- TiV4C in I4/mmm: DFT-PBEsol density 6.02 g/cm³, energy above competing phases 28 meV/atom, states at Fermi level 1.11 per eV per atom
- PbTb2Te4 in P2/m: r2SCAN+rVV10 density 6.95 g/cm³, energy above competing phases 35 meV/atom
- LaScC2 in P42/mmc: r2SCAN+rVV10 density 5.03 g/cm³, energy above competing phases 229 meV/atom, cohesive energy 6.20 eV/atom, states at Fermi level 0.51 per eV per atom
- orthorhombic zinc monoantimonide: r2SCAN+rVV10 density 6.46 g/cm³, energy above competing phases -13 meV/atom, cohesive energy 2.29 eV/atom [measured: density = 6.33 g/cm³ (orthorhombic, 298 K)]
- AuIn5Se4S4 in P-42m: r2SCAN+rVV10 density 5.43 g/cm³, energy above competing phases 52 meV/atom, cohesive energy 3.45 eV/atom
- La6Gd2O11 in P-3m1: DFT-r2SCAN density 6.72 g/cm³, energy above competing phases 25 meV/atom, cohesive energy 6.85 eV/atom
- ordered Hf0.5Ti2.5Sn2 in P4/m: DFT-r2SCAN density 7.492 g/cm³, mean distance to the nearest neighbour 2.773 Å, lattice constant a 7.390 Å, lattice constant c 3.623 Å, mean distance from the Sn site to its 9 nearest neighbours 2.850 Å
- FeCoRhSbAs4 in Cc: r2SCAN+rVV10 density 7.81 g/cm³, energy above competing phases 187 meV/atom, cohesive energy 4.03 eV/atom, states at Fermi level 0.32 per eV per atom
- HfScZn4 in P63mc: DFT-r2SCAN density 8.253 g/cm³, mean distance to the nearest neighbour 2.687 Å, lattice constant a 5.198 Å, lattice constant c 8.340 Å, mean distance from the Hf site to its 16 nearest neighbours 3.059 Å
- amorphous In57Ga24Sn19 oxide: r2SCAN+rVV10 (remark: a learned potential made the glass) density 6.521 g/cm³, Young's modulus 119.973 GPa, mean coordination of the cations 5.493, mean bond length 2.088 Å, formation energy -1.833 eV/atom
- LuY7Cu8Ge8 in P3m1, spin polarization neglected: r2SCAN+rVV10 density 7.00 g/cm³, cohesive energy 4.96 eV/atom, states at Fermi level 0.20 per eV per atom
- CaLa3Te4 in Cmmm: DFT-r2SCAN density 5.947 g/cm³, mean distance to the nearest neighbour 3.207 Å, lattice constant a 9.173 Å, lattice constant b 12.93 Å, lattice constant c 4.555 Å, mean distance from the Ca site to its 6 nearest neighbours 3.184 Å
- Cs3SbS3 in P213: r2SCAN+rVV10 density 3.84 g/cm³, energy above competing phases -84 meV/atom, cohesive energy 3.24 eV/atom
- La4ON2 in R-3m: rev-vdW-DF2 density 6.82 g/cm³, energy above competing phases 27 meV/atom, states at Fermi level 0.71 per eV per atom
- Mn2Fe2PdCo in P2/m: DFT-r2SCAN density 8.037 g/cm³, mean distance to the nearest neighbour 2.586 Å, lattice constant a 4.691 Å, lattice constant b 2.685 Å, lattice constant c 6.349 Å, β of the conventional cell 90.68 °
- La2LiCuZn4 in Amm2: DFT-r2SCAN density 6.500 g/cm³, mean distance to the nearest neighbour 2.674 Å, lattice constant a 7.032 Å, lattice constant b 4.558 Å, lattice constant c 9.720 Å, mean distance from the Li site to its 9 nearest neighbours 2.806 Å
- Ca3MgSi4O12 in Ia-3: DFT-r2SCAN density 3.59 g/cm³, energy above competing phases 66 meV/atom, cohesive energy 6.21 eV/atom
- CoNiPd2 in P-6m2: DFT-r2SCAN density 10.47 g/cm³, mean distance to the nearest neighbour 2.605 Å, lattice constant a 2.677 Å, lattice constant c 16.90 Å, mean distance from the Pd site to its 12 nearest neighbours 2.647 Å
- Cd2P2O7 (cadmium pyrophosphate) in P-1: DFT-r2SCAN density 4.93 g/cm³, energy above competing phases -30 meV/atom, cohesive energy 4.75 eV/atom [measured: density = 4.965 g/cm³]
- TiCo6Ge6 in P6/mmm: DFT-r2SCAN density 8.50 g/cm³, energy above competing phases 76 meV/atom, cohesive energy 4.48 eV/atom, states at Fermi level 0.40 per eV per atom
- Ti3VFe4Sb4 in P-43m: DFT-r2SCAN density 7.07 g/cm³, energy above competing phases 36 meV/atom, cohesive energy 4.27 eV/atom, states at Fermi level 0.50 per eV per atom
- Gd2NiO4 in I4/mmm: r2SCAN+U density 8.44 g/cm³
- Y4AlSe3 in Pm-3m: DFT-r2SCAN density 5.19 g/cm³, energy above competing phases 17 meV/atom, states at Fermi level 0.30 per eV per atom
- LuZrO3F in Pc: DFT-r2SCAN density 7.66 g/cm³, cohesive energy 7.13 eV/atom
- KCo(HCO2)3 (potassium cobalt formate) in C2/c: r2SCAN+U density 2.36 g/cm³, energy above competing phases 117 meV/atom
- amorphous Zn64Mg30Sn6 oxide: r2SCAN+rVV10 (remark: a learned potential made the glass) density 4.926 g/cm³, Young's modulus 103.997 GPa, mean coordination of the cations 4.306, mean bond length 1.995 Å, formation energy -1.934 eV/atom
- amorphous B51Ti25Al24 oxide: r2SCAN+rVV10 (remark: a learned potential made the glass) density 2.73 g/cm³
- KNd2AgS4 in Cmcm: r2SCAN+rVV10 density 4.61 g/cm³, energy above competing phases 12 meV/atom
- Au2S3 (digold trisulfide) in C2: r2SCAN+rVV10 density 6.44 g/cm³, energy above competing phases 231 meV/atom, cohesive energy 3.21 eV/atom [measured: Au2S3 (amorphous): density = 8.75 g/cm³]
- ordered Ti0.25Zr0.75Co in Pmmm: DFT-PBEsol density 7.858 g/cm³, mean distance to the nearest neighbour 2.590 Å, lattice constant a 3.042 Å, lattice constant b 4.330 Å, lattice constant c 8.939 Å, mean distance from the Ti site to its 8 nearest neighbours 2.568 Å
- GeSiTe3 in P-31m: DFT-r2SCAN density 5.31 g/cm³, energy above competing phases 29 meV/atom, cohesive energy 3.14 eV/atom, states at Fermi level 0.48 per eV per atom
- La8Au2Al in Imm2: DFT-r2SCAN density 7.33 g/cm³